formula	space group	method	remark	calculated absorption onset relative to the band gap [eV]	photon energy at which the direct absorption coefficient reaches 10 μm⁻¹ [eV]	coefficient of direct absorption for 589 nm light [per μm]	photovoltaic efficiency limit of a 0.5 μm film from direct optical transitions [%]
thallium indium disulfide-III	-	r2SCAN shifted to the HSE06 gap	-	1.07	2.73	1.4	7.6
monoclinic Bi4O7Pd	C2/m	r2SCAN shifted to the HSE06 gap	-	1.17	3.14	0.12	7.4
tetragonal Li4N2Sr	I41/amd	r2SCAN shifted to the HSE06 gap	-	0.27	2.75	1.0	17.1
monoclinic GeK2Te4U	P2/m	r2SCAN+rVV10 shifted to the HSE06 gap	-	0.43	2.22	5.3	19.4
monoclinic Ca2Cu2HfS5	C2/m	r2SCAN shifted to the HSE06 gap	-	0.24	2.95	4.2	22.7
monoclinic Ba2FeO6Te	C2/m	r2SCAN+U shifted to the HSE06 gap	-	0.45	4.67	0.00	5.6
tetragonal AlLiPo2	I-42d	r2SCAN shifted to the HSE06 gap with spin–orbit coupling	-	0.12	2.30	5.6	29.2
tetragonal PbSr4Te5	I4/mmm	r2SCAN+rVV10 shifted to the HSE06 gap	-	0.00	2.19	4.5	24.8
orthorhombic LiMnS4Sn	Imma	r2SCAN shifted to the HSE06 gap	-	0.14	1.40	2.7	27.5
InSbS	Cm	r2SCAN+rVV10 shifted to the HSE06 gap	-	0.36	2.15	8.3	23.7
orthorhombic BrI3Ti2	Pmn21	r2SCAN+U+rVV10 shifted to the HSE06 gap	-	0.17	3.67	0.00	7.5
AlGeTe3	P-31m	r2SCAN+rVV10 shifted to the HSE06 gap	-	0.22	2.14	9.1	22.1
rhombohedral AgScTe2	R3m	r2SCAN+rVV10 shifted to the HSE06 gap	-	0.89	2.06	14	10.8
monoclinic AtFr3O6Rb2	C2/m	r2SCAN shifted to the HSE06 gap	-	0.48	3.38	0.00	6.2
monoclinic F4KOOs	C2/m	r2SCAN shifted to the HSE06 gap	-	0.06	2.72	0.00	10.5
triclinic F5O7V4	P1	r2SCAN+U shifted to the HSE06 gap	-	0.05	3.66	0.00	10.4
triclinic C10H11N3O2	P-1	r2SCAN+rVV10 shifted to the HSE06 gap	-	0.21	2.26	0.00	11.9
triclinic LiMn2O14P4	P1	r2SCAN+U shifted to the HSE06 gap	-	0.23	1.79	0.032	21.4
tetragonal La2O2Po	I4/mmm	r2SCAN shifted to the HSE06 gap	-	0.28	2.69	0.00	9.5
tetragonal GaPSe4	P-42c	r2SCAN+rVV10 shifted to the HSE06 gap	-	0.59	3.08	0.00	5.3
orthorhombic CaCr2O8Y	F222	r2SCAN+U shifted to the HSE06 gap	-	0.32	1.87	31	15.5
monoclinic O12Ru2Tm5	C2/m	r2SCAN shifted to the HSE06 gap	4f levels left out	0.13	2.64	0.00	12.9
monoclinic BiS3Sb	C2/m	r2SCAN+rVV10 shifted to the HSE06 gap	-	0.28	1.86	26	24.3
tetragonal LaMgO6RaRu	I-4	r2SCAN shifted to the HSE06 gap	-	0.21	2.91	0.00	8.3